r2SCAN+rVV10 predicts that monoclinic MnPtTe4 (C2/m) has an electron affinity (EA) of a single layer of 4.55 eV, an out-of-plane distance between a layer's outermost nuclei of 2.96 Å, a d_interlayer (bulk) of 5.55 Å and a closest interlayer contact distance of 3.46 Å. r2SCAN+rVV10 gives Rb5SrBr6 (C2/m) a computed energy gap of 0.00 eV. r2SCAN+rVV10 gives CaAgAs(10-10)/Y3TaO7(110) a work of separation W_sep of 1.49 J m-2, a shortest interatomic distance across the interface of 2.15 Å and an interfacial dipole energy of 0.27 eV. GW (G0W0@r2SCAN) predicts that tetragonal Zn5Al2S8 (I-4m2) has a computed energy gap of 4.09 eV.